Computed values

Task: estimate the DFT-PBEsol result for hexagonal Mg3In [No. 194].
Answer: cell volume V (8 atoms) 175.1 Å³ and volume per atom 21.88 Å³

Q: What does DFT-PBEsol give for trigonal LuAgCdSe3 [No. 156]?
A: The unit cell volume is 135.6 Å³, the number of atoms in the cell is 6 and the volume per atom is 22.60 Å³.

Task: estimate the DFT-r2SCAN result for CaCd3F8 [Pm-3m].
Answer: volume of the unit cell (Z = 1) 157.7 Å³

Task: estimate the DFT-PBEsol result for cubic YSn3Sb4 [No. 221].
Answer: unit cell volume 231.2 Å³ and number of atoms in the cell 8

Task: estimate the DFT-r2SCAN result for YCl3 [Pm-3m].
Answer: conventional cell volume 145.6 Å³ and number of formula units Z 1

Task: estimate the DFT-r2SCAN result for Ta3Te2 [R32].
Answer: conventional cell volume (hexagonal axes, Z = 3) 366.3 Å³

Task: estimate the MACE-MPA-0 (machine-learned potential) result for tetragonal TaSbSe5 [No. 107].
Answer: cell volume V 663.0 Å³ and number of atoms in the cell 14

Q: What does DFT (LDA) give for CdGeBr4 [C2/m]?
A: The volume of the unit cell is 326.2 Å³, the number of atoms in the cell is 12 and the volume per atom is 27.18 Å³.

Q: What does DFT-PBE give for rhombohedral Sn2SeTe [No. 166]?
A: The conventional cell volume (hexagonal axes) is 363.0 Å³ and the number of formula units Z is 3.

Task: estimate the DFT-r2SCAN result for monoclinic Hf2Zr4PtAu3Ni2Al6 [No. 8].
Answer: unit cell volume (Z = 2) 626.3 Å³

Task: estimate the DFT-r2SCAN result for triclinic Au7Sn2C [No. 2].
Answer: conventional cell volume (Z = 8) 1532 Å³

Q: What does DFT (LDA) give for tetragonal HgPbS2 [No. 115]?
A: The volume of the conventional unit cell is 114.7 Å³, the number of formula units Z is 1 and the volume per atom is 28.67 Å³.